alpha-lithium hexafluoroaluminate, Al interstitial; HSE06; (3-/2-) level relative to the valence band maximum 10.21 eV; (3-/2-) level's depth below the conduction band minimum 0.49 eV
SrGa₂As₂O₇ [R32], substitutional Er on the Sr site; r2SCAN with HSE06 band edges (remark: The perfect crystal gains by a distortion that a defect or a carrier set off in another calculation, so it is probably unstable at 0 K, and these numbers are for the undistorted form; 4f levels left out); (0/1+) level relative to the valence band maximum 3.07 eV; (0/1+) level's depth below the conduction band minimum 2.31 eV
ZnSn₂O₅ [Cmcm], O interstitial; HSE06; (1+/2+) level relative to the valence band maximum 0.48 eV; (1+/2+) level's depth below the conduction band minimum 2.27 eV; (0/1+) level relative to the valence band maximum 0.75 eV; (0/1+) level's depth below the conduction band minimum 1.99 eV; (2-/0) level relative to the valence band maximum 2.04 eV; (2-/0) level's depth below the conduction band minimum 0.70 eV
Sr3AlP3 [Cmce], P vacancy, site 16g at 0.16 0.2 0.62; r2SCAN+rVV10 with HSE06 band edges (remark: further charges may be stable); (2+/3+) level relative to the valence band maximum 0.17 eV; (2+/3+) level's depth below the conduction band minimum 1.63 eV; (1+/2+) level relative to the valence band maximum 0.73 eV; (1+/2+) level's depth below the conduction band minimum 1.07 eV
ε-bismuth oxide [Pccn], substitutional Pb on the Bi site; r2SCAN with HSE06 band edges (remark: further charges may be stable); (1-/1+) level relative to the valence band maximum 0.86 eV; (1-/1+) level's depth below the conduction band minimum 2.42 eV
ordered Mg₀.₂₅Cd₀.₇₅Te [I4̄2m], substitutional F on the Te site; r2SCAN+rVV10 with HSE06 band edges; (1-/1+) level relative to the valence band maximum 1.35 eV; (1-/1+) level's depth below the conduction band minimum 0.66 eV
chalcopyrite ZnSiSb₂, Si interstitial; HSE06 (remark: further charges may be stable); (0/2+) level relative to the valence band maximum 0.50 eV; (0/2+) level's depth below the conduction band minimum 0.68 eV; (1-/0) level relative to the valence band maximum 0.85 eV; (1-/0) level's depth below the conduction band minimum 0.32 eV; (2-/1-) level relative to the valence band maximum 0.88 eV; (2-/1-) level's depth below the conduction band minimum 0.29 eV
silicon, Au on a lattice site complexed with P on a lattice site; r2SCAN; (0/1+) level relative to the valence band maximum 0.14 eV; (1-/0) level relative to the valence band maximum 0.62 eV
sillenite-type Bi₁₂TiO₂₀, H interstitial; DD-RSH-CAM; (1-/1+) level relative to the valence band maximum 3.53 eV; (1-/1+) level's depth below the conduction band minimum 0.64 eV
tetragonal barium titanate, substitutional W on the Ti site; DD-RSH-CAM (remark: further charges may be stable; By its imaginary polar vibration the perfect crystal would distort at 0 K, and these numbers are for the undistorted form); (1+/2+) level relative to the valence band maximum 3.02 eV; (0/1+) level relative to the valence band maximum 3.54 eV
zirconium silicate [I4₁/amd], substitutional F on the O site complexed with substitutional La on the Zr site; r2SCAN (remark: F_O–La_Zr(-2) has rearranged away from the named sites; the host may rearrange around F_O–La_Zr(-2)); (2-/0) level relative to the valence band maximum 4.89 eV
BiScTe₃ [R3m], Bi antisite on the Te site, site 3a at 0 0 0.39; DD-RSH-CAM; (1-/0) level relative to the valence band maximum 0.00 eV; (1-/0) level's depth below the conduction band minimum 1.24 eV
antifluorite beryllium carbide, substitutional Al on the Be site; r2SCAN with HSE06 band edges; (0/1+) level relative to the valence band maximum 1.89 eV; (0/1+) level's depth below the conduction band minimum 0.02 eV
alpha-silicon nitride, substitutional B on the N site, site 2a at 0 0 0.29; DD-RSH-CAM; (2-/1-) level relative to the valence band maximum 5.67 eV; (2-/1-) level's depth below the conduction band minimum 1.62 eV
hexagonal La2O3 [P-3m1], Al on La's site next to Zr on La's site; PBE0; (1-/1+) level relative to the valence band maximum 5.06 eV
PZT 50/50 [R3m], substitutional As on the Ti site; r2SCAN with HSE06 band edges; (1-/1+) level relative to the valence band maximum 2.61 eV; (1-/1+) level's depth below the conduction band minimum 1.28 eV
SrCaNF [R3m], C on N's site; r2SCAN with HSE06 band edges (remark: further charges may be stable); (0/1+) level relative to the valence band maximum 1.24 eV; (0/1+) level's depth below the conduction band minimum 1.61 eV; (1-/0) level relative to the valence band maximum 2.01 eV; (1-/0) level's depth below the conduction band minimum 0.84 eV
Ba3Zr2O7 [I4/mmm], interstitial Zr; r2SCAN with HSE06 band edges (remark: further charges may be stable); (3+/4+) level relative to the valence band maximum 4.02 eV; (3+/4+) level's depth below the conduction band minimum 0.66 eV
bixbyite indium oxide, substitutional C on the O site complexed with a missing O atom; r2SCAN (remark: C_O–v_O(+6) may not be converged; the host may rearrange around C_O–v_O(+4)); (4+/6+) level relative to the valence band maximum 0.63 eV
Ruddlesden-Popper Ba2ZrO4 [I4/mmm], interstitial O; HSE06 (remark: further charges may be stable); (2-/0) level relative to the valence band maximum 2.56 eV; (2-/0) level's depth below the conduction band minimum 2.04 eV
NaPrO₂ [I4₁/amd], missing O atom; r2SCAN with HSE06 band edges (remark: further charges may be stable; 4f levels left out); (1+/2+) level relative to the valence band maximum 2.36 eV; (1+/2+) level's depth below the conduction band minimum 2.38 eV; (0/1+) level relative to the valence band maximum 3.69 eV; (0/1+) level's depth below the conduction band minimum 1.05 eV
Be₂Sn₂As₃P [C2], Sn antisite on the Be site; r2SCAN with HSE06 band edges (remark: further charges may be stable); (0/2+) level relative to the valence band maximum 1.19 eV; (0/2+) level's depth below the conduction band minimum 0.18 eV
SrWON₂ [P1], substitutional C on the O site, site 1a at 0.25 0.75 0.27; HSE06; (3+/4+) level relative to the valence band maximum 0.95 eV; (3+/4+) level's depth below the conduction band minimum 0.46 eV
Cu2ZnSnS4 [I-4], Mg on Cu's site, site 2c at 0 0.5 0.25; r2SCAN with HSE06 band edges (remark: further charges may be stable); (0/1+) level relative to the valence band maximum 1.29 eV; (0/1+) level's depth below the conduction band minimum 0.02 eV